First-principles data

With r2SCAN+rVV10, we obtain for Cs3 K1 Te2 [P4̄m2, tetragonal] a mean Bader charge (Cs) of 0.73 e, a mean Bader charge (K) of 0.80 e and a mean Bader charge (Te) of -1.49 e.